DFT results

Within DFT (r2SCAN), Ce$_3$AsS$_5$Cl$_2$ [No. 9] is found to have a J$_s$ of 0.13 T.

YAg2Al [Fm-3m] was studied in DFT (r2SCAN), where its density of states at the Fermi energy equals 0.34 per eV per atom.